DFT results

r²SCAN gives Al₅Ni₂TaTi₂ (space group P4/mbm, tetragonal) a free-carrier plasma energy without interband screening of 2.74 eV, a lowest bulk plasmon energy of 17.42 eV, a plasmonic quality factor −ε1/ε2 at 633 nm of 0.09, a fraction of incident sunlight absorbed by an opaque specimen of 43 %, a luminous transmittance of a 10 nm thick film of 26 % and a spectral width of the indefinite-permittivity range of 0.00 eV.

r²SCAN+rVV10 gives GaRhCaBa (space group R3m, rhombohedral) a free-carrier plasma energy without interband screening of 2.77 eV, a minimum Drude plasma frequency over polarization directions of 2.40 eV, a lowest bulk plasmon energy of 5.99 eV, a plasmonic quality factor −ε1/ε2 at 633 nm of 0.52, a fraction of incident sunlight absorbed by an opaque specimen of 41 % and a luminous transmittance of a 10 nm thick film of 40 %.

r²SCAN+rVV10 predicts that InTeO₃Cl (space group P2₁/c, monoclinic) has an In-projected mean phonon frequency of 157 cm⁻¹, a Te-projected mean phonon frequency of 186 cm⁻¹, a Cl-projected mean phonon frequency of 171 cm⁻¹ and an O-projected mean phonon frequency of 427 cm⁻¹.

HSE06 predicts that Ti2Pt2AlSb (space group I-42d) has a calculated VBM–CBM gap of 1.46 eV.

r²SCAN+rVV10 with HSE06 band edges predicts that the orthorhombic SrSnO₃ (001)/cuprite Cu₂O (110) heterointerface has a valence band offset ΔEv (positive if lower in Cu₂O) of -2.43 eV and a conduction band offset ΔEc (positive if lower in Cu₂O) of -0.807 eV.

r²SCAN+U gives FeMgSb₄O₁₂ (space group Cmmm, orthorhombic) a ρ of 6.18 g/cm³ and a signed distance to the hull of all other phases (positive above) of 0 meV atom⁻¹.

r²SCAN predicts that Zr2Pt2Zn15 (space group R-3m) has an ε2^inter(0.5 eV) of 113, an ε2^inter(0.75 eV) of 71, an ε2^inter(1 eV) of 46, an ε2^inter(1.25 eV) of 30, an ε2^inter(1.5 eV) of 25 and an ε2^inter(2 eV) of 16.

GGA-PBEsol gives zinc blende aluminum nitride (+1.2% [001]/[110] shear strain) a ΔE vs. the undeformed cell of 0.843 meV atom⁻¹ and a τ of 2.147 GPa.